Crystal  Space group  Functional  Result
Pb₂ZrTiO₆ (lead zirconium titanium oxide)  Amm2  LDA  unit cell volume 261.2 Å³; number of atoms in the cell 20
C₂H₉N₄O₄As  Cc  r²SCAN+D3(BJ)-ATM  unit-cell volume (Z = 4) 730.4 Å³
LaBiO2  R-3m  r²SCAN+rVV10  cell volume (hexagonal axes) 1455 Å³; number of formula units Z 18; volume per atom 20.21 Å³
Sn₂ZrTiO₆ (tin zirconium titanium oxide)  Fm3̄m  PBEsol  volume of the conventional unit cell 515.9 Å³; number of formula units Z 4; volume per atom 12.90 Å³
Gd₃FeAl₅ intermetallic  P3̄m1  r2SCAN  conventional cell volume 359.8 Å³; number of formula units Z 2
Sc₃Al₂N₅ (scandium aluminum nitride)  C2/m  PBEsol  cell volume 202.1 Å³; number of formula units Z 2
TlI  Fm-3m  r2SCAN  volume of the unit cell 350.6 Å³; number of formula units Z 4; volume per atom 43.82 Å³
Y₃Sc₂AlN₆ (yttrium scandium aluminum nitride)  Cmmm  PET-OMAD-S (machine-learned potential)  volume of the unit cell (Z = 2) 301.3 Å³
ordered Cd₀.₅Zn₀.₅O  Cmmm  PBEsol  unit cell volume 233.4 Å³; number of atoms in the cell 16
Ca₂Cu₂ZnO₂S₂  I4/mmm  r2SCAN  volume of the unit cell 262.3 Å³; number of atoms in the cell 18; volume per atom 14.57 Å³
GdPtCu₅ intermetallic  Pnma  PBE+U  unit-cell volume 430.4 Å³; number of formula units Z 4
Hf3SiO8  P-43m  PBEsol  conventional cell volume 124.0 Å³; number of atoms in the cell 12
m-Li₂ZrO₃  -  r2SCAN  cell volume V 242.6 Å³; number of atoms in the cell 24; volume per atom 10.11 Å³
CaZn₂N₂ (calcium zinc nitride)  P3̄m1  r²SCAN-L  conventional cell volume (Z = 1) 61.55 Å³
TiNi₈Zn₃ intermetallic  Pmma  r2SCAN  cell volume V 272.9 Å³; number of formula units Z 2
MgSc₂SiN₄  I4̄2m  PBEsol  cell volume V (16 atoms) 200.2 Å³; volume per atom 12.51 Å³
Sn₄P₃ (tin phosphide)  R3̄m  r2SCAN  conventional cell volume (hexagonal axes, 21 atoms) 489.7 Å³; volume per atom 23.32 Å³
Ca₃Mg₂Cu₂Sb₄ (calcium magnesium copper antimonide)  P3̄m1  r2SCAN  volume of the conventional unit cell (Z = 1) 280.3 Å³
Sn₃As₂ (tin arsenide)  Pn3̄m  PET-OMat-S (machine-learned potential)  unit cell volume 315.8 Å³; number of formula units Z 2; volume per atom 31.58 Å³
Pb₃Sn₃SeTe₅  P2/m  r2SCAN  unit cell volume (12 atoms) 393.1 Å³
CGe₄Si₇  Cm  SevenNet-0 (machine-learned potential)  unit cell volume 466.0 Å³; number of atoms in the cell 24; volume per atom 19.42 Å³
Hf₂MoIn intermetallic  P4/mmm  optB86b-vdW  cell volume V (Z = 1) 78.90 Å³
CaIrO3-type Al₂O₃  Cmcm  PBEsol  volume of the unit cell (Z = 4) 163.7 Å³
NaLiTe (sodium lithium telluride)  Pnma  GAM  cell volume V (Z = 4) 318.6 Å³